Simulation summary

| Crystal | Symmetry | System | Method | ΔE_sub [eV] |
|---|---|---|---|---|
| SrIr2P2 | P32 | Ru substituting for Ir (site 1 of 2), 1 in 18 | GGA-PBEsol | 0.3 |